First-principles data

Within r2SCAN+rVV10, glassy La-Hf-Si-O-N (cation ratio La:Hf:Si = 46:38:16, N/(N+O) = 0.06) (remark: a learned potential made the glass; this method failed its lab check; its conductivities tend to be low) is found to have a vibrational thermal conductivity at 100 K in the Allen–Feldman model of 0.375 W m⁻¹ K⁻¹, a vibrational thermal conductivity at 150 K in the Allen–Feldman model of 0.497 W m⁻¹ K⁻¹, a vibrational thermal conductivity at 200 K in the Allen–Feldman model of 0.582 W m⁻¹ K⁻¹, a vibrational thermal conductivity at 250 K in the Allen–Feldman model of 0.642 W m⁻¹ K⁻¹, a vibrational thermal conductivity at 400 K in the Allen–Feldman model of 0.733 W m⁻¹ K⁻¹ and a vibrational thermal conductivity at 500 K in the Allen–Feldman model of 0.761 W m⁻¹ K⁻¹.

The tungsten-tin pair (WIn–SnIn) in monoclinic InGaZnO₄ (P2/m) (an ordered alloy) was studied in DFT-r2SCAN, where its association energy for (Sn(In)–W(In))³⁺ from Sn(In)⁺ + W(In)²⁺ (positive if bound) equals -0.72 eV and its association energy for (Sn(In)–W(In))²⁺ from Sn(In)⁺ + W(In)⁺ (positive if bound) equals -0.35 eV.

hexagonal TaNbSe₄ (P6̄m2) was studied in r2SCAN+rVV10, where its E above hull equals 0.0 meV atom⁻¹, its cohesion energy equals 5.29 eV per atom, its density equals 7.32 g/cc and its formation energy with SOC equals -0.970 eV per atom.

Within DFT-r2SCAN, Pr2H4S (R-3m) is found to have a closest Pr–H contact distance of 2.29 angstrom and a closest Pr–S contact distance of 2.98 angstrom.